First-principles data

| Crystal | Space group | Theory | Mean Bader atomic volume of tantalum [Å3] | Mean Bader atomic volume of germanium [Å3] | Mean Bader atomic volume of carbon [Å3] | Mean Bader atomic volume of arsenic [Å3] |
|---|---|---|---|---|---|---|
| Ta4GeC2As | P-6m2 | r2SCAN meta-GGA | 12.7 | 19.5 | 11.7 | 19.8 |